* Y₆MnCoSn (No. 71): PBE unit cell volume (36 atoms) 925.6 Å³, volume per atom 25.71 Å³
* AgHg₂BSe₃S (No. 31): PBEsol unit cell volume (Z = 2) 361.4 Å³, volume per atom 22.59 Å³
* Cd₂ZnSe₃ (No. 8): Stillinger-Weber (force field) unit cell volume 310.7 Å³, number of formula units Z 2
* V₂SiSb₃ (No. 115): r²SCAN volume of the unit cell 111.0 Å³, number of atoms in the cell 6
* Ta3CN2 (Amm2): PBE cell volume (12 atoms) 141.5 Å³
* hexagonal close-packed Ta: HSE06 cell volume V 36.80 Å³, number of atoms in the cell 2, volume per atom 18.40 Å³
* MoCu₃Be₈ (No. 156): r²SCAN volume of the conventional unit cell (12 atoms) 112.2 Å³
* Tb₃P₂S (No. 71): r2SCAN+rVV10 unit cell volume (12 atoms) 267.2 Å³
* HfZrTiO₆ (No. 107): MACE-MPA-0 (machine-learned potential) unit-cell volume (18 atoms) 191.0 Å³
* MgRuIrSn (No. 44): PBEsol unit cell volume (Z = 2) 123.1 Å³
* MnNi₂Be (No. 225): r²SCAN unit cell volume (Z = 4) 169.8 Å³, volume per atom 10.61 Å³
* TaNbN₂ (No. 10): LDA volume of the conventional unit cell 124.4 Å³, number of atoms in the cell 12
* Zr₃Ti₂Si₃ (No. 42): r²SCAN unit cell volume (64 atoms) 1141 Å³
* zincblende CdSe: PBEsol unit cell volume 225.9 Å³, number of atoms in the cell 8
* Pt₈AlSnGe₆ (No. 6): r²SCAN volume of the unit cell 267.4 Å³, number of formula units Z 1
* FeNiAs₂ (No. 11): r²SCAN unit cell volume (8 atoms) 113.6 Å³